DFT results

At the DFT-r2SCAN level, Co$_{7}$Ir$_{3}$ in Amm2, orthorhombic shows a N(E$_{F}$) of 0.92 per eV per atom.
At the PET-OMat-S (machine-learned potential) level, Sc4BiSb3Se4 in I4mm shows a K$_{0}$ of 53 GPa.
At the r2SCAN+rVV10 with HSE06 band edges level, P63/mmc Dy(0001) on Pnma SnS(100) (remark: this method failed a lab check: a barrier's change between two metals on one substrate; 4f levels left out) shows a φ$_{Bp}$ of 0.77 eV.
According to DFT-r2SCAN, the (011) γ-orthorhombic B surface (terminated by B over B, B and B, from the bulk band edges) has a valence band maximum below the vacuum level of 5.10 eV.
At the r2SCAN+rVV10 level, TlIn2NpBr6 in R3 shows a mean atomic volume of 35.7 Å³/atom.
According to r2SCAN+rVV10, Fd-3m NdPt2(110) on Fm-3m CeO2(110) (remark: this method failed a lab check: work of separation) has a work of separation of 2.23 J m-2.
According to PET-OMat-S (machine-learned potential), Cu$_{3}$SbS$_{2}$Te$_{2}$ in Cmm2, orthorhombic (remark: without LO-TO splitting) has a highest Γ-point phonon frequency of 275 1/cm.
At the r2SCAN+U+rVV10 level, RbTiSnCl$_{6}$ in C2, monoclinic shows a m$_{e}$* of 16.00 m_e.
At the PET-OMAD-S+D3(BJ) (machine-learned potential) level, CaMgPb2P4 in I-4 (1 + 1 superlattice) shows an E$_{form}$ of -0.04 eV/atom.
At the DFT-r2SCAN level, the (101) LaIn$_{2}$Br$_{5}$ surface in Pnma, orthorhombic shows a valence band maximum below the vacuum level of 5.84 eV.
At the r2SCAN with HSE06 band edges level, antisite Ga on the Ca sublattice in CaGa$_{2}$O$_{4}$ in Pna2$_{1}$, orthorhombic (site 4a at 0.18 0.49 0.05, in the growth that favours it most) shows an E$_{form}$ (E$_{F}$ at midgap) of 0.21 eV.
According to r2SCAN+U, BaTbMn$_{2}$O$_{6}$ in P2$_{1}$/c, monoclinic (remark: 4f levels left out) has a total magnetic moment without the 4f contribution of 7 μB per formula unit, a magnetic polarization J with 4f moments omitted of 0.70 T and a P(E$_{F}$) in % without 4f magnetic moments of 100.
At the DFT-HSE06 level, a vacant Mg site in brannerite-type MgV$_{2}$O$_{6}$ in C2/m, monoclinic shows a (3+/2+) level's depth below the conduction band minimum of 3.23 eV, a (2+/+) level relative to the valence band maximum of 1.75 eV and a (2+/+) level's depth below the conduction band minimum of 2.41 eV.
At the r2SCAN+rVV10 level, LiTl(100) covered by Ti$_{4}$O$_{5}$(001) shows a work of separation of 1.31 J m-2, a shortest interatomic distance across the interface of 1.90 angstrom and a contact potential of -0.44 eV.
At the HISS+SOC level, Cd$_{2}$MgSeTe$_{2}$ in Imm2, orthorhombic shows a calculated E$_{g}$ (direct) of 1.902 eV.
At the DFT-r2SCAN level, Ca$_{3}$Lu$_{4}$O$_{9}$ in R3, rhombohedral (at 600 K) shows a 50% quantile of the κ$_{L}$-weighted phonon frequency distribution of 52 1/cm and a 90% quantile of the κ$_{L}$-weighted phonon frequency distribution of 104 1/cm.
At the DFT-r2SCAN level, K2Na2HgSb2 in P42/mbc shows a magnetic moment of 0.00 μB/atom.
At the DFT-r2SCAN level, Ru$_{2}$Rh$_{2}$Pt in P-3m1, trigonal shows an orbital-resolved DOS at E$_{F}$ for Ru 4d (eV⁻¹ per Ru atom) of 0.82, an orbital-resolved DOS at E$_{F}$ for Rh 4d (eV⁻¹ per Rh atom) of 1.06 and an orbital-resolved DOS at E$_{F}$ for Pt 5d (eV⁻¹ per Pt atom) of 0.74.
At the r2SCAN+U+rVV10 level, Rb$_{2}$HgMnBr$_{6}$ in C2/m, monoclinic shows an electric field gradient V$_{zz}$ at Rb of -2.01 ×10²¹ V/m², an EFG asymmetry (Rb) of 0.05, a Rb NQCC (absolute value) of 6.48 MHz, a Rb NQR frequency ν$_{NQR}$ (highest line) of 3.24 MHz and an electric field gradient V$_{zz}$ at Mn of 0.30 ×10²¹ V/m².
According to DFT-r2SCAN, the (100) surface of Np2Rh2In in P4/mbm (3.7 Å film) has a magnetic moment of 1.63 μB/atom.
According to DFT-PBEsol, NiAs-type IrSn (+1.5% biaxial strain in the (11-20) plane) (remark: without LO-TO splitting) has a highest Γ-point phonon frequency of 174 1/cm.
According to r2SCAN with HSE06's shift, amorphous Sb34In11Te55 (remark: a learned potential made the glass) has a refractive index (1550 nm) of 4.878.
According to r2SCAN+rVV10, VS$_{4}$I in P-1, triclinic has a plasma frequency ω$_{p}$ of 1.33 eV, a root-mean-square Fermi velocity of 2.51 ×10⁵ m/s, an interconnect figure of merit ρλ of 93.0 ×10⁻¹⁶ Ω m², a plasma frequency along the direction where it is lowest of 0.17 eV, a maximum plasma frequency of 2.23 eV and a resistivity scaling figure of merit ρλ for the best axis of 37.0 ×10⁻¹⁶ Ω m².
At the DFT-r2SCAN level, Sc$_{4}$As$_{3}$Se in Cmmm, orthorhombic shows a mean atomic volume of 20.5 Å³/atom.